Crystal & Space group & Case & Theory & Result \\
\hline
ScNi5 & Cmmm & - & r²SCAN & hyperbolic bandwidth 0.00 eV; mean imaginary part of the interband dielectric function from 800 to 2500 nm 45 \\
orthorhombic Fe$_2$Ir & Cmcm, orthorhombic & - & r²SCAN & D(E$_F$) with spin-orbit interaction 0.43 per eV per atom; SOC-corrected cohesive energy 5.35 eV/atom \\
orthorhombic Y$_3$SiTe$_2$ & Immm, orthorhombic & - & r²SCAN & ħω_max 40 meV \\
orthorhombic La$_2$PtCu(001) surface & Pmc2$_1$, orthorhombic & top layer a half layer of La, then La and Pt and, on the other side, top layer a half layer of La, then Cu & r²SCAN & average surface energy of the two slab faces 1.08 J m⁻²; mean tensile surface stress τ (in-plane average) 1.1 N/m \\